| Compound | Space group | Method | Superconducting temperature by anisotropic Eliashberg theory in r2SCAN [K] |
|---|---|---|---|
| tetragonal SrPt₂B₂C | I4/mmm | anisotropic Eliashberg theory in r2SCAN | 0.0 |